Ti2NbV2Fe in C2/m, #12 was studied in AM05 (remark: doubtful: it includes the strain energy of another functional's geometry), where its mixing enthalpy with respect to R-3m Ti2V3Fe and R-3m Ti2Nb3Fe equals 25.74 meV per atom.